Within HISS, tetragonal YTaGe in P4/nmm is found to have a min. optical phonon freq. at Γ (imag. as negative) of 118.4 cm-1. beta-Lu2Si2O7 ((100) biaxial strain, ε = +3%) was studied in r2SCAN, where its min. optical phonon freq. at Γ (imag. as negative) equals 92.12 cm-1, its ε_∞ (isotropic average) equals 3.082 and its n_avg (long-wavelength limit, mean over directions) equals 1.756. In the lab, Lu2Si2O7 (C2/m) shows a refractive index of 1.74 (Ce-doped).